Calculated properties

Task: estimate the r²SCAN result for Y4AuAl12 (Im-3m).
Answer: Y 4d orbital occupancy per atom 2.5, yttrium 4d band centre (filled states only, Fermi level at zero) -2.53 eV, Au 5d orbital occupancy per atom 9.5, gold 5d band centre (filled states only, Fermi level at zero) -6.28 eV, Al 3p orbital occupancy per atom 2.1 and aluminum 3p band centre (filled states only, Fermi level at zero) -3.52 eV

Q: What does r²SCAN give for CoCu7 (Fm-3m)?
A: The Co 3d orbital occupancy per atom is 7.8, the cobalt 3d band centre (filled states only, Fermi level at zero) is -2.54 eV, the Cu 3d orbital occupancy per atom is 9.8 and the copper 3d band centre (filled states only, Fermi level at zero) is -3.01 eV.

Q: What does r²SCAN+rVV10 give for As1 Sc4 Te4 (C2/m)?
A: The Sc 3d orbital occupancy per atom is 1.8, the scandium 3d band centre (filled states only, Fermi level at zero) is -3.02 eV, the As 4s orbital occupancy per atom is 1.6, the arsenic 4s band centre (filled states only, Fermi level at zero) is -11.43 eV, the As 4p orbital occupancy per atom is 4.1 and the arsenic 4p band centre (filled states only, Fermi level at zero) is -3.40 eV.

Task: estimate the r²SCAN result for Mo2 O8 Sc1 Tl1 (P3̄m1).
Answer: Tl 6s orbital occupancy per atom 1.9, VBM-referenced center of mass of the occupied Tl 6s partial DOS -1.78 eV, Tl 6p orbital occupancy per atom 0.4, VBM-referenced center of mass of the occupied Tl 6p partial DOS -2.48 eV, Sc 3d orbital occupancy per atom 1.1 and VBM-referenced center of mass of the occupied Sc 3d partial DOS -2.81 eV

Q: What does r²SCAN give for In2 Rh1 Zr6 (P6̄2m)?
A: The In 5p orbital occupancy per atom is 2.5 and the indium 5p band centre (filled states only, Fermi level at zero) is -2.08 eV.

Task: estimate the r²SCAN result for Li1 Se4 V2 (C2/m).
Answer: V 3d orbital occupancy per atom 3.7, vanadium 3d band centre (filled states only, Fermi level at zero) -2.07 eV, Se 4p orbital occupancy per atom 4.6 and selenium 4p band centre (filled states only, Fermi level at zero) -3.08 eV

Q: What does r²SCAN give for Sc2RuGa (P4/mmm)?
A: The Ga 4p orbital occupancy per atom is 2.5 and the gallium 4p band centre (filled states only, Fermi level at zero) is -2.36 eV.

Task: estimate the r²SCAN result for Sn5 Yb3 (Cmcm).
Answer: Yb 5d orbital occupancy per atom 2.0, ytterbium 5d band centre (filled states only, Fermi level at zero) -3.48 eV, Yb 4f orbital occupancy per atom 13.8, ytterbium 4f band centre (filled states only, Fermi level at zero) -0.41 eV, Sn 5s orbital occupancy per atom 1.3 and tin 5s band centre (filled states only, Fermi level at zero) -7.36 eV

Task: estimate the r²SCAN result for Al1 Co2 Gd6 (Immm).
Answer: Gd 5d orbital occupancy per atom 2.2, gadolinium 5d band centre (filled states only, Fermi level at zero) -1.51 eV, Gd 4f orbital occupancy per atom 7.0, gadolinium 4f band centre (filled states only, Fermi level at zero) -5.34 eV, Co 3d orbital occupancy per atom 7.8 and cobalt 3d band centre (filled states only, Fermi level at zero) -2.02 eV

Task: estimate the r²SCAN result for B1 Ir2 Ni1 Sc1 (P4/mmm).
Answer: B 2p orbital occupancy per atom 2.7 and boron 2p band centre (filled states only, Fermi level at zero) -5.56 eV

Q: What does r²SCAN give for Cs1 H3 (Cmcm)?
A: The Cs 5p orbital occupancy per atom is 6.0, the VBM-referenced center of mass of the occupied Cs 5p partial DOS is -8.41 eV, the H 1s orbital occupancy per atom is 1.2 and the VBM-referenced center of mass of the occupied H 1s partial DOS is -3.98 eV.

Q: What does r²SCAN give for Li6 Nb2 O11 Sr3 (Pmma)?
A: The Nb 4d orbital occupancy per atom is 2.6, the VBM-referenced center of mass of the occupied Nb 4d partial DOS is -3.41 eV, the O 2p orbital occupancy per atom is 5.2 and the VBM-referenced center of mass of the occupied O 2p partial DOS is -1.88 eV.

Q: What does r²SCAN give for C1 Gd6 Mg23 (Fm3̄m)?
A: The Gd 5d orbital occupancy per atom is 2.6, the gadolinium 5d band centre (filled states only, Fermi level at zero) is -1.42 eV, the Gd 4f orbital occupancy per atom is 7.0, the gadolinium 4f band centre (filled states only, Fermi level at zero) is -5.62 eV, the C 2p orbital occupancy per atom is 3.3 and the carbon 2p band centre (filled states only, Fermi level at zero) is -2.18 eV.

Q: What does r²SCAN give for Co1 Ni1 Rh1 (P2₁/m)?
A: The Co 3d orbital occupancy per atom is 7.7, the cobalt 3d band centre (filled states only, Fermi level at zero) is -2.99 eV, the Ni 3d orbital occupancy per atom is 8.8, the nickel 3d band centre (filled states only, Fermi level at zero) is -2.31 eV, the Rh 4d orbital occupancy per atom is 8.3 and the rhodium 4d band centre (filled states only, Fermi level at zero) is -3.10 eV.

Task: estimate the r²SCAN result for Au6 Hf1 Y2 (C2/m).
Answer: Y 4d orbital occupancy per atom 2.3, yttrium 4d band centre (filled states only, Fermi level at zero) -2.98 eV, Hf 5d orbital occupancy per atom 3.0, hafnium 5d band centre (filled states only, Fermi level at zero) -3.11 eV, Au 5d orbital occupancy per atom 9.6 and gold 5d band centre (filled states only, Fermi level at zero) -4.97 eV

Task: estimate the r²SCAN+rVV10 result for Rb2 Sb2 Tl1 (C2/m).
Answer: Rb 4p orbital occupancy per atom 6.0, rubidium 4p band centre (filled states only, Fermi level at zero) -12.24 eV, Tl 6s orbital occupancy per atom 1.7, thallium 6s band centre (filled states only, Fermi level at zero) -6.02 eV, Tl 6p orbital occupancy per atom 1.7 and Sb 5s orbital occupancy per atom 1.7

Task: estimate the r²SCAN result for Au1 Ge1 Sr1 (P6̄m2).
Answer: Au 5d orbital occupancy per atom 9.7, gold 5d band centre (filled states only, Fermi level at zero) -4.85 eV, Ge 4s orbital occupancy per atom 1.7, germanium 4s band centre (filled states only, Fermi level at zero) -8.28 eV, Ge 4p orbital occupancy per atom 3.6 and germanium 4p band centre (filled states only, Fermi level at zero) -2.19 eV

Q: What does r²SCAN give for Ag1 O5 P1 Pd1 (P1̄)?
A: The O 2p orbital occupancy per atom is 4.9 and the VBM-referenced center of mass of the occupied O 2p partial DOS is -4.16 eV.

Q: What does r²SCAN give for C6 Mg1 Ta5 (C2/m)?
A: The Ta 5d orbital occupancy per atom is 3.7, the C 2p orbital occupancy per atom is 3.5 and the carbon 2p band centre (filled states only, Fermi level at zero) is -4.24 eV.

Task: estimate the r²SCAN result for RbAgBe2F6 (C2/c).
Answer: Rb 4p orbital occupancy per atom 5.9, VBM-referenced center of mass of the occupied Rb 4p partial DOS -8.55 eV, Ag 4d orbital occupancy per atom 10, VBM-referenced center of mass of the occupied Ag 4d partial DOS -0.60 eV, F 2p orbital occupancy per atom 5.7 and VBM-referenced center of mass of the occupied F 2p partial DOS -3.80 eV

Task: estimate the r²SCAN result for Ag1 Mg3 Rh1 (Cmcm).
Answer: Rh 4d orbital occupancy per atom 9.0, rhodium 4d band centre (filled states only, Fermi level at zero) -2.00 eV, Ag 4d orbital occupancy per atom 9.9 and silver 4d band centre (filled states only, Fermi level at zero) -5.58 eV

Q: What does r²SCAN give for Au4 Ga1 Sn1 (Cmc2₁)?
A: The Au 5d orbital occupancy per atom is 9.7, the gold 5d band centre (filled states only, Fermi level at zero) is -4.74 eV, the Ga 4s orbital occupancy per atom is 1.4, the gallium 4s band centre (filled states only, Fermi level at zero) is -6.64 eV, the Ga 4p orbital occupancy per atom is 2.3 and the gallium 4p band centre (filled states only, Fermi level at zero) is -4.32 eV.

Task: estimate the r²SCAN result for Ge4 In1 La4 Rh1 (C2/m).
Answer: Ge 4p orbital occupancy per atom 2.8 and germanium 4p band centre (filled states only, Fermi level at zero) -2.37 eV

Q: What does r²SCAN give for Ge2 La7 Ru2 (Imm2)?
A: The Ge 4s orbital occupancy per atom is 1.4, the germanium 4s band centre (filled states only, Fermi level at zero) is -7.96 eV, the Ge 4p orbital occupancy per atom is 3.0 and the germanium 4p band centre (filled states only, Fermi level at zero) is -1.81 eV.